Computed values

crystal & space group & case & theory & remark & result \\
\hline
BaRhIn & C2/m & - & DFT (r2SCAN) & - & plasma frequency 3.03 eV; rms Fermi velocity 4.13 ×10⁵ m/s; resistivity times mean free path 25.3 ×10⁻¹⁶ Ω m²; lowest plasma frequency 2.00 eV; highest plasma frequency 3.74 eV; resistivity times mean free path along best axis 16.3 ×10⁻¹⁶ Ω m² \\
CrF$_{4}$ & C2/c & - & r2SCAN+U+rVV10 and HSE06 & - & electronic permittivity 2.69; ionic permittivity 2.69; refractive index 1.64; birefringence 0.045; reflectance below the gap 0.059; electronic polarisability 5.03 Å³ per formula unit \\
WOBr$_{4}$ & I4 & point defect $\mathrm{N_{O}}$, in equilibrium with the phases into which the crystal would decompose & r2SCAN+rVV10 with HSE06 band edges & further charges may be stable & formation energy with Fermi level at valence band top (charge 0) 1.54 eV; formation energy with Fermi level at valence band top (charge -1) 2.34 eV \\
SrBa$_{2}$PbTeSe$_{3}$ & Pm & - & optB88-vdW & - & volume 35.7 Å³ per atom \\
CeIr$_{2}$ & Fd$\bar{3}$m & - & vdW-DF3-opt2 & - & energy of formation -0.77 eV per atom \\
CaRu$_{2}$Ga$_{2}$C & P4/mmm & - & DFT (r2SCAN) & - & shear modulus 94.4 GPa; Young's modulus 234 GPa; Poisson ratio 0.24; density 7.04 g/cm³; hydrostatic bulk modulus 144 GPa; universal anisotropy index 0.53 \\
CaTa$_{6}$C$_{3}$S$_{6}$ & C2/m & - & DFT (r2SCAN) & - & width of hyperbolic range 1.35 eV; mean interband ε2 from 800 to 2500 nm 7.4 \\
ZnSnO$_{3}$(11$\bar{2}$0) on top of cubic GaN(110) & - & - & r2SCAN+rVV10 & - & work of separation 3.37 J/m²; shortest distance across 1.83 Å; interface dipole 0.61 eV \\
AgZn$_{2}$GaSe$_{4}$ & I$\bar{4}$2m & point defect $\mathrm{V_{Zn}}$, in the growth that favours it most & r2SCAN with HSE06 band edges & - & formation energy with Fermi level in mid gap 0.89 eV \\
LuGaAl$_{2}$O$_{6}$ & R3m & - & MACE-MPA-0 (machine-learned potential) & - & lowest optical phonon at the zone centre (negative if imaginary) 88.98 cm⁻¹ \\
AgCuGa$_{2}$Se$_{4}$ & I$\bar{4}$ & CB electrons & HSE06+SOC & - & highest power factor over relaxation time (300 K) 1.3 ×10¹⁰ W/(m K² s); highest power factor over relaxation time (600 K) 3.7 ×10¹⁰ W/(m K² s); highest power factor over relaxation time (900 K) 6.5 ×10¹⁰ W/(m K² s) \\
La2Zn4AlSi3 & P-4m2 & - & DFT (r2SCAN) & - & volume 18.9 Å³ per atom \\
PuP$_{2}$O$_{6}$F$_{2}$ & C2/m & - & r2SCAN+rVV10 & - & mean Bader basin volume (Pu) 16.4 Å³; mean Bader basin volume (P) 2.8 Å³; mean Bader basin volume (O) 17.0 Å³; mean Bader basin volume (F) 14.9 Å³ \\
MgZn$_{3}$S$_{4}$ & Pm & CB electrons & r2SCAN+SOC & - & Seebeck coefficient at 900 K (doping 1e+18 per cm³) -443 μV/K; Seebeck coefficient at 900 K (doping 1e+19 per cm³) -250 μV/K; Seebeck coefficient at 900 K (doping 1e+20 per cm³) -94 μV/K \\
Mg$_{2}$CrO$_{4}$ & C2/c & - & r2SCAN+U shifted to the HSE06 gap & - & refractive index at 589 nm (nearly perpendicular to the ab plane) 1.96; refractive index at 589 nm (at 5° from a) 2.19; refractive index at 589 nm (along b) 2.40 \\
SnP$_{2}$S$_{6}$ & R3 & at 600 K & r2SCAN+rVV10 & - & lattice thermal conductivity (a) 3.5 W/(m K); lattice thermal conductivity (b) 3.5 W/(m K); lattice thermal conductivity (c) 0.75 W/(m K) \\
KAl$_{2}$Br$_{7}$(001) surface & P2$_{1}$/c & terminated by Al over Br & r2SCAN+rVV10 & - & outer atoms move out from slab middle (Al) -0.88 Å \\
Sr2SnO2Se2 & C2/m & holes & r2SCAN+SOC & - & highest power factor over relaxation time (300 K) 17 ×10¹⁰ W/(m K² s); highest power factor over relaxation time (600 K) 39 ×10¹⁰ W/(m K² s); highest power factor over relaxation time (900 K) 52 ×10¹⁰ W/(m K² s) \\
Rb$_{2}$MgTiS$_{4}$ & I$\bar{4}$ & - & r2SCAN+SOC & - & r2SCAN gap with the coupling 2.68 eV \\
BiBO$_{3}$ & P2/c & - & r2SCAN shifted to the HSE06 gap+SOC & - & onset of direct absorption at 1 per μm 3.39 eV; calculated onset above band gap 0.14 eV; onset of direct absorption at 10 per μm 3.90 eV; direct absorption at 589 nm 0.00 per μm; efficiency of an ideal solar cell 0.5 μm thick by direct absorption 1.7 % \\
Cu$_{2}$HgGeTe$_{3}$S & Cm & - & r2SCAN+rVV10 & - & electrons per atom (filled shells, Cu 3d) 9.8; band centre from the Fermi level (filled shells, Cu 3d) -2.43 eV; electrons per atom (filled shells, Hg 5d) 10; band centre from the Fermi level (filled shells, Hg 5d) -7.46 eV; electrons per atom (filled shells, Ge 4s) 1.4; band centre from the Fermi level (filled shells, Ge 4s) -9.83 eV \\
PdC10N2H10I2 & C2/m & - & r2SCAN+rVV10 & - & electrons per atom (filled shells, C 2p) 2.9; band centre from the valence band top (filled shells, C 2p) -5.74 eV; electrons per atom (filled shells, I 5p) 5.4; band centre from the valence band top (filled shells, I 5p) -1.11 eV \\
Ca2AgAu6 & P-3m1 & - & DFT (r2SCAN) & - & plasma frequency 5.13 eV; rms Fermi velocity 7.27 ×10⁵ m/s; resistivity times mean free path 14.9 ×10⁻¹⁶ Ω m²; lowest plasma frequency 4.43 eV; highest plasma frequency 5.45 eV; resistivity times mean free path along best axis 13.4 ×10⁻¹⁶ Ω m² \\
SrPaCl$_{6}$ & C2/m & - & r2SCAN+rVV10 & - & energy of formation -2.48 eV per atom \\
TmMgGa & P$\bar{6}$2m & - & r2SCAN+SOC & The undoped crystal's own electrons and holes change the coefficient by 10 μV/K or more up to 10²⁰ per cm³ at 300 K, up to 10²¹ at 600 K and up to 10²¹ at 900 K, and the second set's often at heavier doping and lower temperature too. Those values, of which some even have their sign reversed, hang on the overlap, and on giving electrons and holes the same relaxation time. r2SCAN can close a real gap. In the DFT code and without spin-orbit coupling, HSE06 gives these bands no gap & undoped conductivity over relaxation time (a, 300 K) 46 ×10¹⁸ per Ω m s; undoped conductivity over relaxation time (a, 600 K) 48 ×10¹⁸ per Ω m s; undoped conductivity over relaxation time (a, 900 K) 51 ×10¹⁸ per Ω m s; undoped conductivity over relaxation time (c, 300 K) 110 ×10¹⁸ per Ω m s; undoped conductivity over relaxation time (c, 600 K) 100 ×10¹⁸ per Ω m s; undoped conductivity over relaxation time (c, 900 K) 110 ×10¹⁸ per Ω m s \\
RbZr2Se6 & Immm & - & r2SCAN+rVV10 & - & unscreened plasma energy of free electrons 4.34 eV; least unscreened plasma energy over polarisations 0.07 eV; lowest plasmon 16.21 eV; interband onset 1.46 eV; sunlight absorbed by an opaque piece 59 % \\
C$_{17}$H$_{15}$BrN$_{2}$O$_{3}$ & P$\bar{1}$ & - & r2SCAN+rVV10 & - & electron density of states mass 8.2 m_e; effective density of conduction states at 300 K 5.9e+20 per cm³; distance to the next conduction band 0.04 eV; hole mass 6.1 m_e; hole density of states mass 8.7 m_e; effective density of valence states at 300 K 6.4e+20 per cm³ \\
MnSnF$_{6}$ & R$\bar{3}$ & - & hybrid DFT (HSE06) & not the ground state & net moment 0.62 μB per atom \\
Bi$_{2}$OSe$_{2}$ & Ibam & - & r2SCAN+rVV10 & has imaginary modes & most imaginary phonon frequency -54 cm-1; highest phonon frequency 450 cm-1; highest longitudinal phonon frequency at gamma 447 cm-1 \\
Ca$_{5}$Al$_{2}$Bi$_{6}$ & Pbam & - & r2SCAN+rVV10 & - & elastic constant (C44) 24.2 GPa; elastic constant (C55) 24.2 GPa; elastic constant (C66) 24.3 GPa \\
calcite-type GaBO3 & R-3c & - & a photodiode's simulation (drift-diffusion, with HSE06's gap and AMSET on r2SCAN's bands) & for evenly absorbed light, since the calculation absorbs none & photodiode bandwidth 1.86 GHz; saturation current density 732.2 A/cm² \\
BiScTe$_{3}$ & R3m & - & r2SCAN+SOC & The undoped crystal's own electrons and holes change the coefficient by 10 μV/K or more up to 10¹⁹ per cm³ at 300 K, up to 10¹⁹ at 600 K and up to 10²⁰ at 900 K, and the second set's often at heavier doping and lower temperature too. Those values hang on the gap, and on giving electrons and holes the same relaxation time. r2SCAN usually makes a gap too narrow. HSE06 gives these bands a gap of 0.02 eV & undoped Seebeck coefficient (a, 900 K) 11 μV/K; undoped Seebeck coefficient (c, 300 K) 109 μV/K; undoped Seebeck coefficient (c, 600 K) 147 μV/K; undoped Seebeck coefficient (c, 900 K) 154 μV/K \\